Simulation summary

Formula	Space group	Case	observed	Functional	Remark	Result
YbMgNiH4	P213	-	-	DFT-r2SCAN	-	mean phonon frequency ⟨ω⟩ for Yb atoms 67 1/cm; mean phonon frequency ⟨ω⟩ for Mg atoms 260 1/cm; mean phonon frequency ⟨ω⟩ for Ni atoms 188 1/cm; mean phonon frequency ⟨ω⟩ for H atoms 995 1/cm
Al2MnTe4	I-4, #82	at 600 K	-	r2SCAN+rVV10	-	50% thermal conductivity accumulation frequency 32 1/cm; 90% thermal conductivity accumulation frequency 74 1/cm
Cu2GeNi3	Cmmm, #65	-	-	MACE-MPA-0 (machine-learned potential)	-	volume 11.6 Å³ per atom
W4Fe3	P6/mmm	-	-	DFT-r2SCAN	-	imaginary part of the interband dielectric function at 3 eV 20; imaginary part of the interband dielectric function at 5 eV 14
NaZnP	P-6m2	-	-	DFT-r2SCAN	-	harmonic average of the effective mass of holes over crystal directions 0.275 mₑ
LTT La2NiO4	-	-	-	r2SCAN+U	-	K0 137 GPa
cesium uranyl chloride	C2/m, #12	-	refractive index = 1.687 (at 589 nm, greatest principal value)	HLE16	-	average high-frequency dielectric constant 2.619; static refractive index n(0) averaged over directions 1.619
Ba3BrInSe4	I4/mcm, #140	V_{Ba} defect, site 8h at 0.15 0.65 0	-	r2SCAN+rVV10 with HSE06 band edges	further charges may be stable	free-to-bound emission linewidth at room temperature (electron capture in charge state -1) 0.52 eV